Calculated properties

| crystal | space group | system | theory | remark | result |
|---|---|---|---|---|---|
| amorphous Zr84Y16 oxide | - | - | r2SCAN+rVV10 | a learned potential made the glass | Cahill-Pohl lower limit to the thermal conductivity at 300 K 1.1 W/(m K); high-temperature limit of the Cahill-Pohl minimum thermal conductivity 1.2 W/(m K); longitudinal wave velocity 5.92 km s⁻¹; transverse sound velocity 3.11 km s⁻¹ |
| YCsSe2 | R-3m | - | DFT-PBEsol | - | K_0 39 GPa |
| HfMoAl | Imma | - | DFT-r2SCAN | - | width of the hyperbolic region 0.00 eV; ⟨ε_2^inter⟩ (800–2500 nm) 42 |
| Cs2Pd3S4 | Fmmm | - | r2SCAN + spin-orbit coupling | The undoped crystal's own electrons and holes change the coefficient by 10 μV/K or more up to 10¹⁸ per cm³ at 900 K, and the second set's often at heavier doping and lower temperature too. Those values hang on the gap, and on giving electrons and holes the same relaxation time. r2SCAN usually makes a gap too narrow. HSE06 gives these bands a gap of 2.35 eV | intrinsic S_aa(900 K) -655 uV/K; S_b (undoped, 900 K) -747 uV/K; thermopower S (undoped, c direction, 900 K) -501 uV/K |
| MnCo3 | Immm | - | DFT-r2SCAN | - | ω_p 6.09 eV; RMS Fermi velocity 5.68 ×10⁵ m/s; figure of merit ρ_0λ 8.84 ×10⁻¹⁶ Ω m²; ħω_p,min 5.52 eV; maximum plasma frequency 6.36 eV; best-axis ρλ 8.36 ×10⁻¹⁶ Ω m² |
| Zn2MnSiO6H2 | P21/c | - | r2SCAN+U | - | elastic tensor component C11 111 GPa; elastic tensor component C12 61.3 GPa; elastic tensor component C13 53.5 GPa; elastic tensor component C22 177 GPa; elastic tensor component C23 77.8 GPa; elastic tensor component C33 134 GPa |
| Al9Y2Sr | R-3m | - | WC | - | density of states N(E) averaged over approximately E_F ± 0.4 eV 0.466 states/eV per atom |
| Ag2BaSiTe2Se2 | C2 | - | r2SCAN+rVV10 | - | vibrational free energy at 50 K 22 meV atom⁻¹; vibrational free energy at 100 K 13 meV atom⁻¹; vibrational free energy at 200 K -18 meV atom⁻¹; vibrational free energy at 298 K -59 meV atom⁻¹; vibrational free energy at 600 K -231 meV atom⁻¹; vibrational free energy at 1000 K -519 meV atom⁻¹ |
| Cmcm Sr3Sn2O7(100) on Cmc21 SrBi2Ta2O9(100) | - | - | r2SCAN+rVV10 | - | shortest nearest-neighbour distance across the interface 2.45 Å; interface dipole potential step ΔV -3.53 eV |
| C7H5N4Tl | C2/c | - | r2SCAN+rVV10 shifted to the HSE06 gap | - | refractive index in the long-wavelength limit 1.92; optical permittivity ε_opt 3.69; optical constant n at 589 nm 1.99; birefringence Δn at long wavelengths 0.325; optical anisotropy Δn (589 nm) 0.374; Abbe value 19 |
| VTiLiO4 | Imma | - | r2SCAN+U+rVV10 | - | K_0 133 GPa |
| Mg5Cu4Zn | P4/mmm | - | DFT-r2SCAN | metallic, and in good metals electrons carry most of the heat | Pugh's ratio B/G 1.82; longitudinal sound velocity v_L 5.17 km s⁻¹; shear-wave speed c_s 2.91 km s⁻¹; v_m 3.24 km s⁻¹; Debye temperature (Θ_D) 386 K; minimum phonon thermal conductivity 0.98 W/(m K) |
| In4N2PAs | I-42m | - | DFT-r2SCAN | metallic, and in good metals electrons carry most of the heat; the lattice part leaves out scattering by electrons, so may be too high | wavenumber of the lowest-lying optical phonon at the Brillouin zone centre (negative if imaginary) 80.75 1/cm; direction-averaged lattice contribution to the thermal conductivity at 300 K 18.92 W/(m K); κ_L perpendicular to c at 300 K 20.70 W/(m K); c-axis κ_lat at 300 K 15.37 W/(m K); orientation-averaged phonon thermal conductivity at 300 K for isotopically pure material 18.96 W/(m K) |
| SrPt4Au8 | I4/mmm | - | DFT-r2SCAN | - | K_0 140 GPa |
| InAg2PdCo | P3m1 | (0001) in-plane biaxial strain of +2.4%, no out-of-plane cell relaxation | DFT-PBEsol | - | wavenumber of the lowest-lying optical phonon at the Brillouin zone centre (negative if imaginary) 80.56 1/cm |
| HfTi3O8 | P-1 | holes | r2SCAN + spin-orbit coupling | - | maximum S²σ/τ at 300 K 16 ×10¹⁰ W/(m K² s); maximum S²σ/τ at 600 K 32 ×10¹⁰ W/(m K² s); maximum S²σ/τ at 900 K 40 ×10¹⁰ W/(m K² s) |
| 1L WSSe (Se side down) in contact with Ni(111) | - | - | r2SCAN+rVV10 | - | unrelaxed work of adhesion 1.022 J m⁻²; vertical distance between the monolayer and the surface 2.374 Å; WF of the contact 4.992 eV; vacuum level shift on adding the 2D layer -0.108 eV |
| Sr2ThS4 | Pbam | - | r2SCAN+rVV10 | - | energy separation between the two highest valence bands 0.00 eV |
| FeCrTeO6 | P42nm | temperature: 300 | Boltzmann equation in PET-OMat, on a structure that the potential relaxed and DFT didn't | without scattering by spins | κ_lat along the b axis at 300 K from the phonon Boltzmann equation with a machine-learned potential 20.38 W/(m K); c-axis lattice thermal conductivity at 300 K from the Boltzmann transport equation with a machine-learned potential 26.64 W/(m K) |
| Sn2Ti6N | P-3m1 | - | DFT-r2SCAN | - | DOS at the Fermi level 0.66 per eV per atom |
| Bi2La2O7 | P21 | - | DFT-r2SCAN | - | computed minimum direct band gap 0.85 eV; computed band gap with SOC 0.88 eV |
| AuCuSeS3 | P21/m | - | DFT-r2SCAN | - | elastic tensor component C11 37.2 GPa; elastic tensor component C12 29.7 GPa; elastic tensor component C13 32.4 GPa; elastic tensor component C22 105 GPa; elastic tensor component C23 23.8 GPa; elastic tensor component C33 146 GPa |
| HgAsS2 | C2 | - | r2SCAN+rVV10 | - | DOS-weighted average of E − E_VBM over occupied S 3p states -2.72 eV |
| TiGeO4 | P-421m | - | DFT-HSE06 | - | computed minimum direct band gap 3.30 eV; computed band gap with SOC 3.30 eV; ρ 5.21 g/cm³; formation energy with respect to competing phases 57 meV atom⁻¹ |
| Au4ScHfMg2Sr2 | C222 | - | DFT-PBEsol | - | atomic volume 23.7 Å^3/atom |
| Fe2ZrHf | P4/mmm | - | DFT-r2SCAN | - | Néel transition temperature 488 K; mean-field estimate of the ordering temperature 572 K; T_CW 220 K; lowest magnon velocity 41 km s⁻¹ |
| chiolite-type Fe3Na5F14 | P4/mnc | - | r2SCAN+U | - | energy separation between the spin-up and spin-down valence band maxima 0.21 eV; E_CBM(opposite spin) − E_CBM 0.20 eV |
| HfCu2Te2Se | C2/m | Mg substitutional on Cu, Wyck. 4i, x/a = 0.05, y/b = 0, z/c = 0.16 | DFT-HSE06 | - | (+/0) thermodynamic transition level above the valence band edge 0.82 eV; (+/0) thermodynamic transition level below the conduction band edge 0.07 eV |
| MnTbSb2 | P4/nmm | (001) in-plane biaxial strain of -1.2% | PET-OMat-S (machine-learned potential) | - | strain energy E_s 2.415 meV atom⁻¹; mean in-plane stress (negative in compression) -1.388 GPa |
| BN(110) (F-43m) grown on CdO(100) (Fm-3m) | - | - | r2SCAN+rVV10 | - | interfacial work of separation 1.00 J m⁻²; shortest nearest-neighbour distance across the interface 1.48 Å; interface dipole potential step ΔV 2.30 eV |
| NbTaSc2Ge2 | P-4m2 | - | DFT-r2SCAN | - | magnetic moment 0.20 Bohr magnetons per atom |
| KNa2O(OH) | I4mm | Cl on O's site, site 2a at 0 0 0.36 | r2SCAN with HSE06 band edges | - | (+/0) thermodynamic transition level above the valence band edge 3.80 eV; (+/0) thermodynamic transition level below the conduction band edge 0.04 eV |